{"formula": "PdGe1−xSix (x = 0.75)", "sg": "Pnma", "case": "randomly substituted solid solution", "xc": "r2SCAN meta-GGA", "mean nearest neighbour distances (Pd–Ge) [Å]": 2.57, "mean nearest neighbour distances (Pd–Si) [Å]": 2.52, "mean nearest neighbour distances (Ge–Ge) [Å]": 2.84, "mean nearest neighbour distances (Ge–Si) [Å]": 2.83, "mean nearest neighbour distances (Si–Si) [Å]": 2.80}
{"formula": "SnxZr1−xO2 (x = 0.619)", "sg": "P4_2/mnm", "case": "randomly substituted solid solution", "xc": "r2SCAN meta-GGA", "mean nearest neighbour distances (Sn–O) [Å]": 2.07, "mean nearest neighbour distances (Zr–O) [Å]": 2.10}
{"formula": "Ba1.3Sr0.7CuO3", "sg": "Immm", "case": "random alloy", "xc": "r2SCAN meta-GGA", "mean nearest neighbour distances (Ba–O) [Å]": 2.73, "mean nearest neighbour distances (Sr–O) [Å]": 2.65}
{"formula": "Ba(YxLa1−x)2PdO5 (x = 0.75)", "sg": "P4/mbm", "case": "randomly substituted solid solution", "xc": "r2SCAN meta-GGA", "mean nearest neighbour distances (Y–O) [Å]": 2.42, "mean nearest neighbour distances (La–O) [Å]": 2.52}
{"formula": "AgGa(Te1−xSx)2 (x = 0.9)", "sg": "I-42d", "case": "randomly substituted solid solution", "xc": "r²SCAN+rVV10", "mean nearest neighbour distances (Ag–Te) [Å]": 2.77, "mean nearest neighbour distances (Ag–S) [Å]": 2.55, "mean nearest neighbour distances (Ga–Te) [Å]": 2.57, "mean nearest neighbour distances (Ga–S) [Å]": 2.29}
{"formula": "Cu2Hg0.5Mn0.5GeS4", "sg": "Pmn2_1", "case": "randomly substituted solid solution", "xc": "r2SCAN meta-GGA", "mean nearest neighbour distances (Hg–S) [Å]": 2.56, "mean nearest neighbour distances (Mn–S) [Å]": 2.43}